Computed values

ordered Ba0.5Ca0.5Hg in No. 225
functional: r2SCAN
volume of the unit cell: 506.9 Å³
number of atoms in the cell: 16

Zr2BN in No. 63
functional: r2SCAN
unit-cell volume: 206.1 Å³
number of atoms in the cell: 16

ordered In0.2Sc0.8N in No. 87
functional: PBEsol
conventional cell volume: 228.6 Å³
number of atoms in the cell: 20

Sc2SbFeO6 in No. 8
functional: PET-OMat-S (machine-learned potential)
unit cell volume: 332.1 Å³
number of atoms in the cell: 20